First-principles data

LiBaVO₄ [Cc] by r2SCAN, static, by perturbation theory → static powder d_eff 3.33 pm/V, static SHG d_max (parallel polarizations) 4.88 pm/V